Simulation summary

crystal	symmetry	method	result
C14 PrMn2	P63/mmc	DFT-r2SCAN	volume of the conventional unit cell 261.5 Å³; number of atoms in the cell 12
CuW3	Fm-3m, No. 225	RPBE	volume of the conventional unit cell 246.0 Å³; number of atoms in the cell 16
BaSr4Y4	I4/mmm, No. 139	DFT-PBEsol	volume of the conventional unit cell 713.5 Å³; number of atoms in the cell 18
ScNi2Zn3	P6/mmm	DFT-r2SCAN	volume of the conventional unit cell (6 atoms) 84.72 Å³
C3Hf2V2	I4/mmm, No. 139	r2SCAN+SOC	volume of the conventional unit cell 169.4 Å³; number of atoms in the cell 14; volume per atom 12.10 Å³
B2 RhAl	Pm-3m	BEEF-vdW	volume of the conventional unit cell 27.26 Å³; number of atoms in the cell 2
Nb6PtSn	Pm-3, No. 200	r2SCAN+SOC	volume of the conventional unit cell 143.4 Å³; number of formula units Z 1
Ca2MgN2	Cc, No. 9	DFT-PBEsol	volume of the conventional unit cell 316.9 Å³; number of atoms in the cell 20